Calculated properties

[MACE-MPA-0 (machine-learned potential)] Hf1 Mo2 O10 Sn1 (space group P-1, triclinic): volume = 17.8 Å³ per atom
[HSE06] CaGa2S4 (space group Fddd), Ca vacancy, site 8b at 0.12 0.12 0.62: transition level above valence band (+2/0) = 0.68 eV, transition level below conduction band (+2/0) = 3.27 eV, transition level above valence band (0/-2) = 1.11 eV, transition level below conduction band (0/-2) = 2.84 eV
[r²SCAN] Ga1 Mn1 Rh2 (space group Fm-3m, cubic), (110) facet, 8.4 Å thin film: surface energy = 1.97 J/m²
[AM05] Au1 Ga1 Te2 (space group I-42d, tetragonal): lowest optical phonon at the zone centre (negative if imaginary) = 20.97 cm⁻¹
[GGA-PBEsol] ordered GeS0.75Te0.25 (space group Amm2, orthorhombic): lowest optical phonon at the zone centre (negative if imaginary) = -88.94 cm⁻¹
[r2SCAN+U] Lu1 O6 Sr2 W1 (space group C2/m, monoclinic): elastic constant (C46) = -7.8 GPa
[HSE06] CaAl2O4 (space group P21/m), Al 2p3/2 core level: binding energy from the valence band top = 70.92 eV
[r²SCAN] Ba2 O1 (space group P4/nmm, tetragonal): calculated band gap = 0.00 eV
[r2SCAN+U] Cd2 Cr3 O8 (space group P-1, triclinic): energy of formation = -1.84 eV per atom
[r²SCAN] Au4 Ga1 Y1 (space group P2/m, monoclinic): energy of formation = -0.47 eV per atom
[r²SCAN] C5 F1 Ti6 (space group C2/m, monoclinic): mean interband ε2 from 800 to 2500 nm = 17
[r2SCAN with HSE06 band edges] monoclinic digallium triselenide, O substitutional on Se (OSe), Wyck. 4a, frac. coords. 0.13 0.41 0.36, most defect-favoring growth limit: formation energy with Fermi level at valence band top (charge 0) = 0.72 eV, formation energy with Fermi level at valence band top (charge -1) = 3.38 eV, formation energy with Fermi level at valence band top (charge -2) = 5.17 eV